{"compound": "AuTe2Se", "space_group": "C2/m", "method": "r2SCAN+rVV10", "enthalpy of formation [eV/atom]": 0.00}
{"compound": "BaPbSi2O6", "space_group": "Cmcm", "method": "r²SCAN", "effective mass of electrons [m0]": 0.89}
{"compound": "melt-quenched amorphous SiLaBOxNy (Si:La:B = 68:26:6, O:N = 55:45)", "method": "r2SCAN+rVV10", "remark": "a learned potential made the glass", "high-frequency dielectric constant": 3.57, "static relative permittivity": 11.9}
{"compound": "AuAg₄Mg₅", "space_group": "P4/mmm, #123", "method": "r²SCAN", "ε_2 at 3 eV excluding the intraband (Drude) term": 3.4, "ε_2 at 5 eV excluding the intraband (Drude) term": 2.5}
{"compound": "CuSe", "space_group": "P6₃/mmc, #194", "method": "HSE06+D3", "volume [Å³/atom]": 19.4}
{"compound": "TiBiS2", "space_group": "P-6m2", "system": "on the lattice of TiBiSe2", "method": "LDA", "lowest optical phonon frequency at Γ (imaginary shown as negative) [cm^-1]": 31.16}
{"compound": "Y₂GeO₅", "space_group": "C2/c, #15", "method": "r²SCAN", "enthalpy of formation [eV/atom]": -3.18}
{"compound": "Zn₈Rh₄Sr", "space_group": "I4/mmm, #139", "method": "r²SCAN", "L*": 76, "a* (CIELAB colour)": 3, "b* value": 3, "chroma C*": 4}
{"compound": "Co₆MgAs₂P₂", "space_group": "Amm2, #38", "method": "r²SCAN", "single-crystal elastic constant C11 [GPa]": 275, "single-crystal elastic constant C12 [GPa]": 128, "single-crystal elastic constant C13 [GPa]": 113, "single-crystal elastic constant C22 [GPa]": 318, "single-crystal elastic constant C23 [GPa]": 116, "single-crystal elastic constant C33 [GPa]": 304}
{"compound": "Mg3In13", "space_group": "Amm2", "method": "r²SCAN", "volume [Å³/atom]": 24.9}
{"compound": "LaAg3Ga2", "space_group": "C2/m", "method": "r²SCAN", "worst-axis ρ_0λ [×10⁻¹⁶ Ω m²]": 22.8}
{"compound": "Fe₂LiCsCl₆", "space_group": "P1, #1", "method": "r2SCAN+U+rVV10", "magnetic moment [μ_B/atom]": 0.00}
{"compound": "Ni₆PdPt₂(100) surface", "space_group": "P4₂/mnm, #136", "system": "film 3.8 angstroms in thickness", "method": "optPBE-vdW", "magnetic moment [μ_B/atom]": 0.66}
{"compound": "Ag₂Mg₃Ba₂", "space_group": "C2/m, #12", "method": "r²SCAN", "single-crystal elastic constant C44 [GPa]": 25.3, "single-crystal elastic constant C55 [GPa]": 12.3, "single-crystal elastic constant C66 [GPa]": 15.3, "single-crystal elastic constant C15 [GPa]": 0.4, "single-crystal elastic constant C25 [GPa]": -0.4, "single-crystal elastic constant C35 [GPa]": 0.9}
{"compound": "Zn₂SiO₄-II", "system": "n-type carriers", "method": "HSE06+SOC", "Seebeck coefficient (1e+18 cm⁻³ doping, 600 K) [uV/K]": -454, "Seebeck coefficient (1e+19 cm⁻³ doping, 600 K) [uV/K]": -260, "Seebeck coefficient (1e+20 cm⁻³ doping, 600 K) [uV/K]": -97}
{"compound": "2H-VSe₂", "system": "freestanding sheet, 2-layer", "method": "HSE03", "magnetic moment [μ_B/atom]": 0.33}